With r2SCAN meta-GGA, we obtain for Y2AlSe (space group Cmcm, #63) an Y 4d orbital occupancy per atom of 2.1, an yttrium 4d band centre (filled states only, Fermi level at zero) of -2.36 eV, an Al 3p orbital occupancy per atom of 2.4, an aluminum 3p band centre (filled states only, Fermi level at zero) of -1.78 eV, a Se 4p orbital occupancy per atom of 4.6 and a selenium 4p band centre (filled states only, Fermi level at zero) of -4.75 eV.
With r2SCAN+rVV10, we obtain for C2H12N2O16S3U2 (space group P1, #1) an O 2p orbital occupancy per atom of 4.7 and a band center ε_2p − E_VBM of occupied O states of -2.64 eV.